When epsilon-indium(III) sulfide is calculated with r2SCAN+rVV10 with independent particles and HSE06's gap, at long wavelengths, the Δn(ω→0) in the IPA is 0.028 and the long-wavelength refractive index (IPA) is 2.74. In the lab, In2S3 (γ, P-3m1) shows a refractive index of 3.06 (300 K, As-doped).